Computed values

| Crystal | Symmetry | Theory | Result |
|---|---|---|---|
| HgSrBaGe | No. 216 | PBEsol | volume of the conventional unit cell (Z = 4) 494.9 Å³ |
| Mo$_2$Si$_3$C$_5$ | No. 160 | HSE06 | volume of the conventional unit cell (hexagonal axes) 336.9 Å³; number of atoms in the cell 30; volume per atom 11.23 Å³ |
| luzonite-type InGa3P4 | P-43m | GFN1-xTB (tight binding) | volume of the conventional unit cell 185.0 Å³; number of atoms in the cell 8 |
| La$_5$Ca$_3$Sr$_6$ | No. 6 | PET-OMAD-S (machine-learned potential) | volume of the conventional unit cell (Z = 1) 591.3 Å³ |
| Cr$_2$Ti$_3$ | No. 139 | r2SCAN | volume of the conventional unit cell 146.6 Å³; number of atoms in the cell 10 |
| InNiTi$_4$N$_2$ | No. 187 | r2SCAN | volume of the conventional unit cell 104.2 Å³; number of formula units Z 1 |
| Mg$_2$CaNSb | No. 123 | PBEsol | volume of the conventional unit cell (5 atoms) 91.63 Å³; volume per atom 18.33 Å³ |
| CsK2RbAu2P2 | Pm | r²SCAN+D3(BJ) | volume of the conventional unit cell (8 atoms) 239.3 Å³; volume per atom 29.91 Å³ |